Calculated properties

Task: estimate the DD-RSH-CAM result for interstitial Mg in rutile O2Ti in #136 (remark: further charges may be stable).
Answer: zero-phonon transition energy for hole capture by the q = +1 defect 3.32 eV, reorganisation energy λ for hole capture by a centre of charge +1 1.00 eV, average phonon energy ⟨ħω⟩ for hole trapping at a defect of charge +1 86 meV, lower limit on the Huang–Rhys factor for hole capture by a center of charge +1 11.6, classical barrier ΔEb for non-radiative hole capture in the +1 charge state 1.35 eV and peak emission energy Eem for hole capture at charge +1 (if radiative) 2.32 eV

Task: estimate the r2SCAN with HSE06 band edges result for Pt on the Sm site in BaSm2PtO5 (barium samarium platinum oxide) in #127.
Answer: zero-phonon transition energy for hole capture by the q = -2 defect 2.23 eV, reorganisation energy λ for hole capture by a centre of charge -2 0.81 eV, average phonon energy ⟨ħω⟩ for hole trapping at a defect of charge -2 40 meV, classical barrier ΔEb for non-radiative hole capture in the -2 charge state 0.62 eV, peak emission energy Eem for hole capture at charge -2 (if radiative) 1.42 eV and emission linewidth at 300 K for hole capture by the -2 charge state 0.53 eV

Task: estimate the r2SCAN with HSE06 band edges result for Si incorporated on the N sublattice in CHf2N4 in #164 (on the 2c site with fractional coordinates (0, 0, 0.15)) (remark: further charges may be stable).
Answer: zero-phonon transition energy for hole capture by the q = -1 defect 2.19 eV, reorganisation energy λ for hole capture by a centre of charge -1 0.96 eV, average phonon energy ⟨ħω⟩ for hole trapping at a defect of charge -1 51 meV, classical barrier ΔEb for non-radiative hole capture in the -1 charge state 0.39 eV, peak emission energy Eem for hole capture at charge -1 (if radiative) 1.23 eV and emission linewidth at 300 K for hole capture by the -1 charge state 0.60 eV

Q: What does r2SCAN with HSE06 band edges give for interstitial Cd in CdCN2 in R-3m (remark: further charges may be stable)?
A: The zero-phonon transition energy for electron capture by the q = +2 defect is 2.35 eV, the lattice relaxation energy for electron capture by the +2 charge state is 1.24 eV, the average phonon energy for electron capture in charge state +2 is 36 meV, the photoluminescence peak energy for radiative recombination of a conduction-band electron with the defect in charge state +2 is 1.10 eV and the photoluminescence linewidth at 300 K for recombination of a conduction-band electron with the defect in charge state +2 is 0.64 eV.

Q: What does r2SCAN with HSE06 band edges give for Ni incorporated on the Zn sublattice in O4Sb2Zn in #135?
A: The zero-phonon transition energy for electron capture by the q = +1 defect is 2.78 eV, the lattice relaxation energy for electron capture by the +1 charge state is 0.97 eV, the average phonon energy for electron capture in charge state +1 is 66 meV, the lower bound on the HR factor for electron capture at charge +1 is 14.7 and the photoluminescence peak energy for radiative recombination of a conduction-band electron with the defect in charge state +1 is 1.81 eV.

Task: estimate the r2SCAN+rVV10 with HSE06 band edges result for the S self-interstitial in Bi3GaS6 (bismuth gallium sulfide) in #36 (remark: further charges may be stable).
Answer: zero-phonon transition energy for electron capture by the q = +4 defect 1.28 eV and classical electron capture barrier ΔEb (initial charge +4) 0.03 eV

Q: What does r2SCAN+rVV10 with HSE06 band edges give for a S vacancy defect in HfS3 (hafnium sulfide) in #63 (Wyckoff site 8g, x = 0.2, y = 0.91, z = 0.25)?
A: The zero-phonon transition energy for hole capture by the q = -2 defect is 1.31 eV, the reorganisation energy λ for hole capture by a centre of charge -2 is 0.52 eV, the average phonon energy ⟨ħω⟩ for hole trapping at a defect of charge -2 is 26 meV, the lower limit on the Huang–Rhys factor for hole capture by a center of charge -2 is 20.0, the classical barrier ΔEb for non-radiative hole capture in the -2 charge state is 0.30 eV and the peak emission energy Eem for hole capture at charge -2 (if radiative) is 0.79 eV.

Q: What does r2SCAN+rVV10 with HSE06 band edges give for Mg on Ga's site in La3ZnGaSe7 in P63 (remark: further charges may be stable)?
A: The zero-phonon transition energy for electron capture by the q = 0 defect is 2.26 eV.

Task: estimate the r2SCAN with HSE06 band edges result for Ba vacancy in Ba5Si2N6 in P212121 (site 4a at 0.17 0.74 0.23).
Answer: zero-phonon transition energy for electron capture by the q = -1 defect 1.54 eV, lattice relaxation energy for electron capture by the -1 charge state 0.55 eV, average phonon energy for electron capture in charge state -1 57 meV and photoluminescence peak energy for radiative recombination of a conduction-band electron with the defect in charge state -1 0.99 eV

Task: estimate the r2SCAN with HSE06 band edges result for Mg incorporated on the Y sublattice in O7S3Si2Y4 in #141 (16h site at (0, 0.01, 0.34)) (remark: further charges may be stable).
Answer: zero-phonon transition energy for electron capture by the q = 0 defect 2.60 eV, lattice relaxation energy for electron capture by the 0 charge state 0.79 eV, average phonon energy for electron capture in charge state 0 58 meV, classical electron capture barrier ΔEb (initial charge 0) 1.05 eV, photoluminescence peak energy for radiative recombination of a conduction-band electron with the defect in charge state 0 1.82 eV and photoluminescence linewidth at 300 K for recombination of a conduction-band electron with the defect in charge state 0 0.56 eV

Task: estimate the r2SCAN with HSE06 band edges result for Eu incorporated on the Sr sublattice in Ba2SrWO6 (barium strontium tungsten oxide) in #148 (remark: Its formation energy is below zero at every Fermi level, so either the crystal takes up this defect in bulk, or a competing phase that would limit it isn't listed).
Answer: zero-phonon transition energy for electron capture by the q = +2 defect 3.12 eV, lattice relaxation energy for electron capture by the +2 charge state 0.54 eV, average phonon energy for electron capture in charge state +2 64 meV, lower bound on the HR factor for electron capture at charge +2 8.4, classical electron capture barrier ΔEb (initial charge +2) 3.09 eV and photoluminescence peak energy for radiative recombination of a conduction-band electron with the defect in charge state +2 2.58 eV

Task: estimate the r2SCAN+rVV10 with HSE06 band edges result for interstitial H in Ag2Al2Se3Te in #5.
Answer: zero-phonon transition energy for electron capture by the q = 0 defect 1.35 eV and lattice relaxation energy for electron capture by the 0 charge state 1.01 eV

Task: estimate the DFT-HSE06 result for Si incorporated on the O sublattice in cubic O3Y2.
Answer: zero-phonon transition energy for hole capture by the q = +3 defect 3.31 eV, average phonon energy ⟨ħω⟩ for hole trapping at a defect of charge +3 54 meV and peak emission energy Eem for hole capture at charge +3 (if radiative) 2.38 eV

Q: What does DD-RSH-CAM give for O incorporated on the C sublattice in 4H-CSi in #186 (Wyckoff site 2b, x = 1/3, y = 2/3, z = 0.44) (remark: further charges may be stable)?
A: The zero-phonon transition energy for hole capture by the q = +1 defect is 2.18 eV, the reorganisation energy λ for hole capture by a centre of charge +1 is 0.50 eV, the average phonon energy ⟨ħω⟩ for hole trapping at a defect of charge +1 is 72 meV, the lower limit on the Huang–Rhys factor for hole capture by a center of charge +1 is 6.9, the classical barrier ΔEb for non-radiative hole capture in the +1 charge state is 1.43 eV and the peak emission energy Eem for hole capture at charge +1 (if radiative) is 1.68 eV.

Q: What does r2SCAN with HSE06 band edges give for the As self-interstitial in xenotime-type AsHoO4?
A: The zero-phonon transition energy for electron capture by the q = +3 defect is 3.69 eV, the lattice relaxation energy for electron capture by the +3 charge state is 2.56 eV, the photoluminescence peak energy for radiative recombination of a conduction-band electron with the defect in charge state +3 is 1.13 eV and the photoluminescence linewidth at 300 K for recombination of a conduction-band electron with the defect in charge state +3 is 0.91 eV.

Task: estimate the r2SCAN with HSE06 band edges result for Cu on the Hf site in Cu2HfSTe2 in #12 (remark: further charges may be stable).
Answer: zero-phonon transition energy for electron capture by the q = -1 defect 0.24 eV, lattice relaxation energy for electron capture by the -1 charge state 0.19 eV, average phonon energy for electron capture in charge state -1 9 meV, lower bound on the HR factor for electron capture at charge -1 21.7 and classical electron capture barrier ΔEb (initial charge -1) 0.00 eV